We ran r²SCAN on weberite-type Sm₃TaO₇ in #20 (remark: 4f levels left out) and found that its theoretical VBM–CBM gap is 4.05 eV.